Computed values

compound  space group  method  cell volume [Å³]  number of formula units Z
UOsIrBe2  P4/nmm, #129  r2SCAN  145.1  2